Calculated properties

Within r2SCAN, Cr2GeN (Cmcm, #63) is found to have a plasma frequency of 2.72 eV, a √⟨v_F²⟩ of 2.24 ×10⁵ m/s, a product of electrical resistivity ρ and carrier mean free path λ of 16.1 ×10⁻¹⁶ Ω m², a minimum unscreened plasma frequency of 2.42 eV, a maximum plasma frequency of 3.23 eV and a ρ × λ (best axis) of 12.0 ×10⁻¹⁶ Ω m².
Within r2SCAN+rVV10 with HSE06 band edges, Fm-3m Ar(110) on F-43m YPtSb(110) is found to have a valence band offset ΔEv (positive if lower in YPtSb) of -7.90 eV and a conduction band offset ΔEc (positive if lower in YPtSb) of 1.87 eV.
K2Th(AsO4)2 (P21/c) was studied in r2SCAN+SOC, where its spin-orbit-induced spin splitting in the valence band equals 0.00 meV, its linear-in-k valence-band spin-splitting parameter equals 0.00 eV Å, its spin-splitting energy ΔE (CB) equals 0.00 meV and its coefficient α of the linear-in-k spin splitting in the conduction band equals 0.00 eV Å.
A (0001)-oriented surface of CeGa2 (P6/mmm, #191) (top layer Ce, then 2 Ga and, on the other side, top layer 2 Ga, then Ce) was studied in r2SCAN, where its surface energy averaged over both terminations equals 1.36 J/m^2 and its average isotropic surface stress (positive = tensile) equals -0.4 N/m.
Within r2SCAN+U, RaLa2Mn2O7 (I4/mmm, #139) is found to have an interband contribution to ε2 at 0.5 eV of 3.5, an interband contribution to ε2 at 0.75 eV of 4.1, an interband contribution to ε2 at 1 eV of 3.3, an interband contribution to ε2 at 1.25 eV of 9.7, an interband contribution to ε2 at 1.5 eV of 3.5 and an interband contribution to ε2 at 2 eV of 1.7.
HfCuGe (I4/mmm, #139) was studied in r2SCAN, where its percent change in lattice parameter a per 1% change in volume equals 0.34 and its percent c-axis strain at 1% volumetric strain equals 0.33.
Li2PbGeS4 (I-42m, #121) was studied in r2SCANh, where its calculated minimum direct band gap equals 3.22 eV.
AlPSe3S (P1, #1) was studied in r2SCAN+rVV10 and r2SCAN (remark: signs depend on the cell's orientation), where its piezoelectric strain constant d21 equals -0.6 pC/N, its piezoelectric strain constant d22 equals 0.6 pC/N, its piezoelectric strain constant d23 equals -0.2 pC/N, its piezoelectric strain constant d24 equals 0.8 pC/N, its piezoelectric strain constant d25 equals -1.1 pC/N and its piezoelectric strain constant d26 equals 0.2 pC/N.
Si incorporated on the Al sublattice in Ag2GaAlSe4 (I-4, #82) was studied in r2SCAN+rVV10 with HSE06 band edges, where its (0/+) thermodynamic transition level above the valence band edge equals 1.86 eV, its (0/+) thermodynamic transition level below the conduction band edge equals 0.02 eV, its (-/0) thermodynamic transition level above the valence band edge equals 1.87 eV and its (-/0) thermodynamic transition level below the conduction band edge equals 0.01 eV.
Within r2SCAN, La2Rh3ZnSi4 (P-4m2, #115) is found to have a spectral width of the hyperbolic regime of 0.00 eV and an average imaginary part of the interband relative permittivity (800–2500 nm) of 36.
Within PBEsol, GeTiO3 (P4mm, #99) (external pressure of 4 GPa) is found to have a hole effective mass (harmonic mean over directions) of 0.549 m0.
Within r2SCAN+SOC, holes in CaPtTeO6 (P312) (remark: The holes are so heavy that they may hop rather than move in bands, which the calculation assumes) is found to have a Seebeck coefficient S at T = 300 K and doping concentration 1e+18 cm⁻³ of 809 μV/K, a Seebeck coefficient S at T = 300 K and doping concentration 1e+19 cm⁻³ of 610 μV/K, a Seebeck coefficient S at T = 300 K and doping concentration 1e+20 cm⁻³ of 412 μV/K and a Seebeck coefficient S at T = 300 K and doping concentration 1e+21 cm⁻³ of 214 μV/K.
Within r2SCAN, PbSb2O6-type CaSb2O6 (P-31m, #162) (T/K = 300) is found to have a median speed of heat-carrying phonons along the highest-κ direction of 2.5 km s⁻¹ and a median τph (heat carriers, highest-κ direction) of 14 ps.
A (0001)-oriented surface of CsSn6Te8 (P-3, #147) was studied in r2SCAN+rVV10, where its work function equals 4.76 eV.
Pd2Cu2Au5 (P-1, #2) was studied in r2SCAN, where its interband contribution to ε2 at 3 eV equals 9.3 and its interband contribution to ε2 at 5 eV equals 5.0.
La2PtGa8 (P4/mmm, #123) was studied in r2SCAN, where its plasma frequency equals 4.49 eV, its √⟨v_F²⟩ equals 6.81 ×10⁵ m/s, its product of electrical resistivity ρ and carrier mean free path λ equals 17.4 ×10⁻¹⁶ Ω m², its minimum unscreened plasma frequency equals 2.93 eV, its maximum plasma frequency equals 5.10 eV and its ρ × λ (best axis) equals 13.7 ×10⁻¹⁶ Ω m².
FrY(BH4)4 (I41/a, #88) was studied in HSE06, where its calculated band gap Eg equals 7.44 eV.
72.6SiO2·19.1K2O·8.3P2O5 glass was studied in r2SCAN+rVV10 (remark: a learned potential made the glass; this method failed its lab check; its conductivities tend to be low), where its κ at 300 K in the Allen-Feldman model equals 0.588 W/(m K) and its α(300 K) equals 0.343 mm²/s.
86ZrO2·10.4HfO2·3.6Al2O3 glass was studied in r2SCAN (remark: a learned potential made the glass), where its dielectric constant κ (static) equals 21.208.
MgZr6In (P4/mmm, #123) was studied in r2SCAN (remark: metallic, and in good metals electrons carry most of the heat), where its Pugh's ratio B/G equals 1.83, its vl equals 4.95 km s⁻¹, its S-wave velocity VS equals 2.78 km s⁻¹, its average speed of sound equals 3.10 km s⁻¹, its Debye temperature equals 327 K and its theoretical minimum κL equals 0.74 W/(m K).
Sc2MgHfAs4 (P2/m, #10) was studied in r2SCAN, where its elastic stiffness constant C44 equals 67.2 GPa, its elastic stiffness constant C55 equals 65.0 GPa, its elastic stiffness constant C66 equals 60.3 GPa, its elastic stiffness constant C15 equals -14.9 GPa, its elastic stiffness constant C25 equals 15.2 GPa and its elastic stiffness constant C35 equals -1.0 GPa.
Within r2SCAN, RaAu (Pm-3m, #221) is found to have a ΔHf of -0.66 eV per atom.
LaMg3Bi3 (R-3) was studied in r2SCAN+SOC (remark: The undoped crystal's own electrons and holes change the coefficient by 10 μV/K or more up to 10¹⁸ per cm³ at 600 K and up to 10¹⁹ at 900 K, and the second set's often at heavier doping and lower temperature too. Those values hang on the gap, and on giving electrons and holes the same relaxation time. r2SCAN usually makes a gap too narrow. HSE06 gives these bands a gap of 0.48 eV), where its Seebeck tensor component Saa at 300 K without doping equals -207 μV/K, its Seebeck tensor component Saa at 600 K without doping equals -59 μV/K, its Seebeck tensor component Saa at 900 K without doping equals -18 μV/K, its intrinsic Seebeck coefficient along the c axis at 300 K equals 926 μV/K, its intrinsic Seebeck coefficient along the c axis at 600 K equals 504 μV/K and its intrinsic Seebeck coefficient along the c axis at 900 K equals 365 μV/K.
La5Sn2C2 (Pbam) was studied in r2SCAN, where its bulk modulus equals 52 GPa.